r²SCAN+rVV10 with HSE06 band edges predicts that the Ho_Ba defect in BaMg2P2 (barium magnesium phosphide) (P-3m1) (in the growth environment that most promotes this defect) has a formation energy with Fermi level at valence band top (charge +1) of -0.51 eV and a formation energy with Fermi level at valence band top (charge 0) of 1.25 eV.

r²SCAN gives TiNbCu intermetallic (P2_1/m) a nearest neighbours (Cu–Cu) of 2.58 Å, a nearest neighbours (Ti–Cu) of 2.62 Å and a nearest neighbours (Nb–Nb) of 2.63 Å.

r²SCAN gives La2Ga3Si (lanthanum gallium silicide) (Fmmm) a mean Bader basin volume (La) of 23.9 Å³, a mean Bader basin volume (Ga) of 22.3 Å³ and a mean Bader basin volume (Si) of 24.2 Å³.

r²SCAN with spin–orbit coupling gives electrons in Sb2Se2S (R-3m) (remark: The undoped crystal's own electrons and holes change the coefficient by 10 μV/K or more up to 10¹⁸ per cm³ at 300 K, up to 10¹⁹ at 600 K and up to 10¹⁹ at 900 K, and the second set's often at heavier doping and lower temperature too. Those values, of which some even have their sign reversed, hang on the gap, and on giving electrons and holes the same relaxation time. r2SCAN usually makes a gap too narrow. HSE06 gives these bands a gap of 0.18 eV) a highest power factor over relaxation time (300 K) of 2.4 ×10¹⁰ W/(m K² s).

HSE06 with spin–orbit coupling gives electrons as charge carriers in Zr2TiNi4Sb4 (zirconium titanium nickel antimonide) (I-42m) a highest power factor over relaxation time (300 K) of 10 ×10¹⁰ W/(m K² s), a highest power factor over relaxation time (600 K) of 34 ×10¹⁰ W/(m K² s) and a highest power factor over relaxation time (900 K) of 63 ×10¹⁰ W/(m K² s).

Boltzmann equation in r²SCAN gives Cu3In2GaSe6 (copper indium gallium selenide) (C2) a ratio of the best direction's lattice thermal conductivity to the worst's at 300 K by the Boltzmann equation in r2SCAN of 1.07, a lattice thermal conductivity in its worst direction at 300 K by the Boltzmann equation in r2SCAN of 5.38 W/(m K), a mean width of the phonons, as a share of their frequency, at 300 K by the Boltzmann equation in r2SCAN of 2.80 % and a mean lattice thermal conductivity at 300 K by the Boltzmann equation in r2SCAN of 5.59 W/(m K).

r²SCAN predicts that SbP5O14 (Pnma) has an electron mass (along c) of 1.3 m_e, an electron mass (along a) of 2.8 m_e and an electron mass (along b) of 10 m_e.

r²SCAN gives Y3Au3Zn8 intermetallic (C2/m) an elastic constant (C46) of -11.6 GPa.